Computed values

Ti<sub>6</sub>Al<sub>2</sub>PN (C2/m) by HSE06 → conventional cell volume 300.7 Å³, number of formula units Z 2
Hf3TaC4 (P4/mmm) by PET-MAD-S 1.6 (machine-learned potential) → conventional cell volume 96.68 Å³, number of formula units Z 1, volume per atom 12.09 Å³
monoclinic germanium monophosphide by r2SCAN → conventional cell volume 544.8 Å³, number of formula units Z 12
Pd<sub>2</sub>AuSn<sub>2</sub> (P3m1) by HSE06 → conventional cell volume (5 atoms) 96.93 Å³, volume per atom 19.39 Å³